{"formula": "γ-NaFeO2", "xc": "r²SCAN+U", "average phonon frequency of the Na atoms [1/cm]": 196, "average phonon frequency of the Fe atoms [1/cm]": 275, "average phonon frequency of the O atoms [1/cm]": 413}
{"formula": "Na5PuO6", "sg": "C2/m, No. 12", "xc": "r2SCAN", "average phonon frequency of the Na atoms [1/cm]": 209, "average phonon frequency of the Pu atoms [1/cm]": 174, "average phonon frequency of the O atoms [1/cm]": 384}
{"formula": "Cd3ZnS4", "sg": "P-43m, No. 215", "xc": "r2SCAN", "average phonon frequency of the Cd atoms [1/cm]": 100, "average phonon frequency of the Zn atoms [1/cm]": 141, "average phonon frequency of the S atoms [1/cm]": 254}
{"formula": "CuCrF6", "sg": "R-3, No. 148", "xc": "r²SCAN+U", "average phonon frequency of the Cu atoms [1/cm]": 263, "average phonon frequency of the Cr atoms [1/cm]": 339, "average phonon frequency of the F atoms [1/cm]": 321}
{"formula": "MnZrO3", "sg": "R3c, No. 161", "xc": "r²SCAN+U", "average phonon frequency of the Mn atoms [1/cm]": 186, "average phonon frequency of the Zr atoms [1/cm]": 220, "average phonon frequency of the O atoms [1/cm]": 404}
{"formula": "Ca2CrSbO6", "sg": "P21/m, No. 11", "xc": "r²SCAN+U", "average phonon frequency of the Ca atoms [1/cm]": 221, "average phonon frequency of the Cr atoms [1/cm]": 298, "average phonon frequency of the Sb atoms [1/cm]": 252, "average phonon frequency of the O atoms [1/cm]": 435}
{"formula": "Sr2GdCu2RuO8", "sg": "P4/mbm, No. 127", "xc": "r2SCAN", "first moment of the normalized phonon density of states [1/cm]": 293, "TD derived from the average phonon frequency [K]": 562, "largest frequency gap in the phonon band structure [1/cm]": 0, "zero-point energy correction [meV atom⁻¹]": 54.5, "constant-volume specific heat (Cv, 298 K) [J g⁻¹ K⁻¹]": 0.419}
{"formula": "Ag6SiO4(SO4)", "sg": "I41/amd", "xc": "r2SCAN", "first moment of the normalized phonon density of states [1/cm]": 347, "TD derived from the average phonon frequency [K]": 666, "largest frequency gap in the phonon band structure [1/cm]": 195, "zero-point energy correction [meV atom⁻¹]": 64.6, "constant-volume specific heat (Cv, 298 K) [J g⁻¹ K⁻¹]": 0.366}
{"formula": "Sr2Mn3O8", "sg": "C2/m, No. 12", "xc": "r²SCAN+U", "average phonon frequency of the Sr atoms [1/cm]": 153, "average phonon frequency of the Mn atoms [1/cm]": 331, "average phonon frequency of the O atoms [1/cm]": 452}
{"formula": "Gd2Pd2O5", "sg": "P42/m, No. 84", "xc": "r2SCAN", "average phonon frequency of the Gd atoms [1/cm]": 127, "average phonon frequency of the Pd atoms [1/cm]": 204, "average phonon frequency of the O atoms [1/cm]": 435}
{"formula": "La2FeGaO6", "sg": "P21/c", "xc": "r²SCAN+U", "average phonon frequency of the La atoms [1/cm]": 129, "average phonon frequency of the Fe atoms [1/cm]": 260, "average phonon frequency of the Ga atoms [1/cm]": 237, "average phonon frequency of the O atoms [1/cm]": 389}
{"formula": "Ba2CaGa2As4", "sg": "C2/m, No. 12", "xc": "r²SCAN+rVV10", "average phonon frequency of the Ba atoms [1/cm]": 79, "average phonon frequency of the Ca atoms [1/cm]": 176, "average phonon frequency of the Ga atoms [1/cm]": 151, "average phonon frequency of the As atoms [1/cm]": 142}
{"formula": "Ba5TeSe4", "sg": "Immm, No. 71", "xc": "r²SCAN+rVV10", "average phonon frequency of the Ba atoms [1/cm]": 85, "average phonon frequency of the Te atoms [1/cm]": 92, "average phonon frequency of the Se atoms [1/cm]": 106}
{"formula": "Cs2Na2IrO4", "sg": "C2/m, No. 12", "xc": "r2SCAN", "average phonon frequency of the Cs atoms [1/cm]": 72, "average phonon frequency of the Na atoms [1/cm]": 196, "average phonon frequency of the Ir atoms [1/cm]": 147, "average phonon frequency of the O atoms [1/cm]": 365}
{"formula": "Ga2Al2GeO8", "sg": "C2/m", "xc": "r2SCAN", "average phonon frequency of the Ga atoms [1/cm]": 238, "average phonon frequency of the Al atoms [1/cm]": 481, "average phonon frequency of the Ge atoms [1/cm]": 281, "average phonon frequency of the O atoms [1/cm]": 510}
{"formula": "Na4PbGe2S6", "sg": "C2, No. 5", "xc": "r2SCAN", "average phonon frequency of the Na atoms [1/cm]": 142, "average phonon frequency of the Pb atoms [1/cm]": 60, "average phonon frequency of the Ge atoms [1/cm]": 211, "average phonon frequency of the S atoms [1/cm]": 209}
{"formula": "Ti2Pt2InSb", "sg": "I-42d, No. 122", "xc": "r2SCAN", "average phonon frequency of the Ti atoms [1/cm]": 226, "average phonon frequency of the Pt atoms [1/cm]": 121, "average phonon frequency of the In atoms [1/cm]": 148, "average phonon frequency of the Sb atoms [1/cm]": 155}
{"formula": "Ba2RhOF6", "sg": "Cc, No. 9", "xc": "r2SCAN", "first moment of the normalized phonon density of states [1/cm]": 252, "TD derived from the average phonon frequency [K]": 484, "largest frequency gap in the phonon band structure [1/cm]": 98, "zero-point energy correction [meV atom⁻¹]": 46.9, "constant-volume specific heat (Cv, 298 K) [J g⁻¹ K⁻¹]": 0.423}
{"formula": "MgBeSe2", "sg": "I-42d, No. 122", "xc": "r2SCAN", "average phonon frequency of the Mg atoms [1/cm]": 255, "average phonon frequency of the Be atoms [1/cm]": 439, "average phonon frequency of the Se atoms [1/cm]": 151}
{"formula": "SiTe2", "sg": "Ibam, No. 72", "xc": "r²SCAN+rVV10", "average phonon frequency of the Si atoms [1/cm]": 321, "average phonon frequency of the Te atoms [1/cm]": 93}
{"formula": "Ba2ZnPN", "sg": "P21/m, No. 11", "xc": "r²SCAN+rVV10", "average phonon frequency of the Ba atoms [1/cm]": 91, "average phonon frequency of the Zn atoms [1/cm]": 162, "average phonon frequency of the P atoms [1/cm]": 210, "average phonon frequency of the N atoms [1/cm]": 343}
{"formula": "Ge2Te3", "sg": "P-31m, No. 162", "xc": "r²SCAN+rVV10", "average phonon frequency of the Ge atoms [1/cm]": 145, "average phonon frequency of the Te atoms [1/cm]": 93}
{"formula": "ZrTi2O6", "sg": "Cm, No. 8", "xc": "r2SCAN", "average phonon frequency of the Zr atoms [1/cm]": 181, "average phonon frequency of the Ti atoms [1/cm]": 331, "average phonon frequency of the O atoms [1/cm]": 437}
{"formula": "NaSr3TaO6", "sg": "R-3c, No. 167", "xc": "r2SCAN", "average phonon frequency of the Na atoms [1/cm]": 227, "average phonon frequency of the Sr atoms [1/cm]": 143, "average phonon frequency of the Ta atoms [1/cm]": 178, "average phonon frequency of the O atoms [1/cm]": 383}